SrGa₃AlO₇ (C2/c), random solid solution | r²SCAN | mixing energy: 2.0 meV/atom | interaction parameter: 0.031 eV per shared site | density: 4.33 g/cm³ | volume above Vegard's law: 0.0 %
SnSe₁.₄₈₁Te₀.₅₁₉ (P3̄m1), random solid solution | r2SCAN+rVV10 | mixing energy: 13.6 meV/atom | interaction parameter: 0.106 eV per shared site | density: 5.93 g/cm³ | volume above Vegard's law: 1.3 %
Ga1.75Sc0.25O3 (C2/m), random alloy | r²SCAN | mixing energy: 22.3 meV/atom | interaction parameter: 0.510 eV per shared site | density: 5.58 g/cm³ | volume above Vegard's law: 0.9 %
Si₀.₉₆₇W₀.₀₃₃C (F4̄3m), random solid solution | r²SCAN | mixing energy: 47.7 meV/atom | interaction parameter: 2.963 eV per shared site | net spin moment: 0.03 μB/atom | density: 3.59 g/cm³ | volume above Vegard's law: 0.5 %
Ni₀.₃₇₅Mg₀.₆₂₅O (Fm3̄m), random solid solution | r2SCAN+U | mixing energy: -6.6 meV/atom | interaction parameter: -0.056 eV per shared site | density: 4.79 g/cm³ | volume above Vegard's law: -0.1 %
Ni₂Si₀.₅Fe₀.₅O₄ (Fd3̄m), random solid solution | r2SCAN+U | mixing energy: 0.3 meV/atom | interaction parameter: 0.008 eV per shared site | net spin moment: 0.14 μB/atom | density: 5.46 g/cm³ | volume above Vegard's law: 0.2 %
LaTi₀.₆₂₅Y₀.₃₇₅O₃ (Pnma), random solid solution | r2SCAN+U | mixing energy: 27.7 meV/atom | interaction parameter: 0.591 eV per shared site | density: 6.09 g/cm³
Ti₀.₁₀₃Zr₀.₈₉₇S₂ (P3̄m1), random solid solution | r2SCAN+rVV10 | mixing energy: 7.0 meV/atom | interaction parameter: 0.229 eV per shared site | density: 3.71 g/cm³ | volume above Vegard's law: 0.1 %
Pb0.5Sc0.5Se (Fm-3m), random alloy | r2SCAN+rVV10 (remark: The cell didn't keep the structure that is given, since its atoms moved up to 2.3 Å from their sites and it was strained by 11%, so its values are those of a distorted form) | mixing energy: 27.9 meV/atom | interaction parameter: 0.223 eV per shared site | density: 6.39 g/cm³ | volume above Vegard's law: 12.5 %
Sr₃Fe₃Nb₀.₈Sb₀.₂Si₂O₁₄ (P321), random solid solution | r2SCAN+U | mixing energy: -0.1 meV/atom | interaction parameter: -0.014 eV per shared site | net spin moment: 0.22 μB/atom | density: 4.35 g/cm³ | volume above Vegard's law: 0.0 %
ZnO₀.₉₇₈Te₀.₀₂₂ (F4̄3m), random solid solution | r²SCAN | mixing energy: 26.0 meV/atom | interaction parameter: 2.389 eV per shared site | density: 5.79 g/cm³ | volume above Vegard's law: -0.3 %
In0.233La0.767Te (Fm-3m), random alloy | r2SCAN+rVV10 | mixing energy: -40.5 meV/atom | interaction parameter: -0.453 eV per shared site | density: 6.29 g/cm³ | volume above Vegard's law: 5.1 %